DFT results

Formula  Symmetry  Theory  Result
C2H3HgClN  No. 11  rVV10  unit cell volume 226.7 Å³; number of atoms in the cell 16
PbCd4Te5  No. 44  r2SCAN+rVV10  unit cell volume (20 atoms) 735.4 Å³
AgMg2InO4  I-42m  SCAN+rVV10  unit cell volume (16 atoms) 217.9 Å³; volume per atom 13.62 Å³
Si3C5  No. 215  rSCAN  unit cell volume 73.28 Å³; number of atoms in the cell 8